{"formula": "Ba8Ca3Nb5O24", "sg": "I4/mmm", "xc": "r2SCAN meta-GGA", "total spin moment [μB per formula unit]": 1.00}
{"formula": "hexagonal Rh₁₂As₇", "sg": "P6̄", "xc": "DFT (PBE)", "total spin moment [μB per formula unit]": 0.00}
{"formula": "InSn2Se2Br", "sg": "P21/m", "xc": "r²SCAN+rVV10", "total spin moment [μB per formula unit]": 0.00}
{"formula": "monoclinic Sr₃Sn₄S₇", "sg": "Cm", "xc": "r²SCAN+rVV10", "total spin moment [μB per formula unit]": 0.00}
{"formula": "monoclinic FeCo₃Pt", "sg": "P2₁/m", "xc": "DFT (PBEsol)", "total spin moment [μB per formula unit]": 7.87}
{"formula": "orthorhombic Cu₂CdSnTe₂S₂", "sg": "Fmm2", "xc": "HSE06 hybrid DFT", "total spin moment [μB per formula unit]": 0.00}
{"formula": "Mn2Mo3Pt2Ni3", "sg": "P4/mmm", "xc": "DFT (PBEsol)", "remark": "doubtful: a reported test of magnetic order or of stability may not show what is said of it; another spin order may be lower", "total spin moment [μB per formula unit]": 7.51}
{"formula": "Bi2Se3", "sg": "Fd-3m", "xc": "r²SCAN+D4", "total spin moment [μB per formula unit]": 0.00}
{"formula": "monoclinic MgMn₃Fe₈O₁₆", "sg": "Pm", "xc": "r²SCAN+U", "total spin moment [μB per formula unit]": 15.00}
{"formula": "Mg14FeZn", "sg": "P-6m2", "xc": "r2SCAN meta-GGA", "total spin moment [μB per formula unit]": 0.00}
{"formula": "Gd3ScCu16Ga4", "sg": "P-43m", "xc": "BEEF-vdW", "remark": "another spin order may be lower", "total spin moment [μB per formula unit]": 21.06}
{"formula": "triclinic ScNb₃C₃", "sg": "P1", "xc": "r2SCAN meta-GGA", "total spin moment [μB per formula unit]": 0.00}
{"formula": "LuOs2Si2", "sg": "I4/mmm", "xc": "r2SCAN meta-GGA", "total spin moment [μB per formula unit]": 0.00}
{"formula": "V4Sb2O9", "sg": "Pbam", "xc": "r2SCAN meta-GGA", "remark": "another spin order may be lower", "total spin moment [μB per formula unit]": 8.00}
{"formula": "hexagonal CoPd₇Si₄", "sg": "P6̄", "xc": "r2SCAN meta-GGA", "remark": "the magnetic order is undecided", "total spin moment [μB per formula unit]": 0.00}
{"formula": "rhombohedral Ca₃Mg₄₅N₃₂", "sg": "R3", "xc": "r²SCANh", "total spin moment [μB per formula unit]": 0.00}
{"formula": "orthorhombic Nb₆O", "sg": "Fddd", "xc": "r2SCAN meta-GGA", "total spin moment [μB per formula unit]": 0.00}
{"formula": "trigonal Tl₂MnF₆", "sg": "P3̄m1", "xc": "r2SCAN meta-GGA", "remark": "other calculations of this phase find no net moment", "total spin moment [μB per formula unit]": 3.00}
{"formula": "trigonal Li₃Zn₂ScS₅", "sg": "P3m1", "xc": "r2SCAN meta-GGA", "total spin moment [μB per formula unit]": 0.00}
{"formula": "monoclinic Sr₃CoNb₂O₉", "sg": "C2", "xc": "PBE+U", "remark": "another spin order may be lower", "total spin moment [μB per formula unit]": 3.0}
{"formula": "hexagonal LaPt₂Be₃", "sg": "P6/mmm", "xc": "r2SCAN meta-GGA", "total spin moment [μB per formula unit]": 0.00}
{"formula": "monoclinic Fe₄PtNi₃", "sg": "C2/m", "xc": "DFT (PBEsol)", "remark": "another spin order may be lower", "total spin moment [μB per formula unit]": 13.21}
{"formula": "hexagonal Na₃Bi", "sg": "P6₃/mmc", "xc": "r²SCAN+rVV10", "total spin moment [μB per formula unit]": 0.00}
{"formula": "YCd2AsSe2", "sg": "R3m", "xc": "r²SCAN+rVV10", "total spin moment [μB per formula unit]": 0.00}
{"formula": "tetragonal FePb₂", "sg": "P4₂/mnm", "xc": "DFT (PBEsol)", "remark": "another spin order may be lower", "total spin moment [μB per formula unit]": 1.01}
{"formula": "cubic Sm₃Au₃Sb₄", "sg": "I4̄3d", "xc": "r²SCANh", "remark": "4f moments left out", "total spin moment [μB per formula unit]": 0.00}
{"formula": "rhombohedral InSbO₃", "sg": "R3̄", "xc": "rev-vdW-DF2", "total spin moment [μB per formula unit]": 0.00}
{"formula": "cubic FeSi", "sg": "Fm3̄m", "xc": "LAK", "remark": "not the ground state", "total spin moment [μB per formula unit]": 2.51}
{"formula": "tetragonal Ti₂VNi₂Al₅", "sg": "P4/mbm", "xc": "r2SCAN meta-GGA", "total spin moment [μB per formula unit]": 0.00}
{"formula": "orthorhombic Nb₃VO₈", "sg": "C222", "xc": "DFT-LDA", "total spin moment [μB per formula unit]": 0.04}
{"formula": "tetragonal Cu₄GaNbO₈", "sg": "I4̄m2", "xc": "DFT-LDA", "remark": "doubtful: the run may have ended in a false, metastable or unconverged electronic or spin state", "total spin moment [μB per formula unit]": 0.00}
{"formula": "Bi2Cr4O11", "sg": "C2/m", "xc": "r2SCAN meta-GGA", "remark": "another spin order may be lower", "total spin moment [μB per formula unit]": 8.0}